According to r²SCAN, VCr<sub>3</sub> intermetallic in Immm has a colour CIELAB (L*) of 80, a colour CIELAB (a*) of -1, a colour CIELAB (b*) of 0.00 and a colour CIELAB (C*) of 1.